[r²SCAN] orthorhombic Ca2PtP (Amm2, orthorhombic): ωp = 2.77 eV, vF,rms = 3.40 ×10⁵ m/s, ρλ = 24.2 ×10⁻¹⁶ Ω m², smallest principal plasma frequency = 2.25 eV, maximum Drude plasma frequency = 3.34 eV, ρ × λ (best axis) = 20.7 ×10⁻¹⁶ Ω m²